r2SCAN run on Pr2SnS5 (space group Pbam, No. 55), elements: metals finished: energy cost of the most favourable interchange of two atoms of different species = 1.84 eV
r2SCAN run on Co2AlSi (space group Fm-3m, No. 225) finished: energy cost of the most favourable interchange of two atoms of different species = 0.07 eV
r2SCAN run on Hf3AsN3 (space group R3m, No. 160) (remark: another defect is cheaper) finished: energy cost of the most favourable interchange of two atoms of different species = 8.46 eV
r2SCAN run on DyMn2Ge2 (space group I4/mmm, No. 139) finished: energy cost of the most favourable interchange of two atoms of different species = 2.38 eV